r2SCAN+rVV10 gives SnY$_6$Sb$_2$ [P$\bar{6}$2m, No. 189] a unit-cell volume of 256.1 Å³, a number of formula units Z of 1 and a volume per atom of 28.46 Å³. r2SCAN+SOC predicts that ZnCaBaN$_2$ [I4mm, No. 107] has a volume of the conventional unit cell (10 atoms) of 197.6 Å³. DFT-PBE gives rock-salt PbSe [Fm$\bar{3}$m, No. 225] a conventional cell volume of 240.3 Å³ and a number of atoms in the cell of 8. r2SCAN+SOC predicts that AlPt$_2$MgSr [I$\bar{4}$m2, No. 119] has a unit-cell volume of 204.5 Å³, a number of atoms in the cell of 10 and a volume per atom of 20.45 Å³.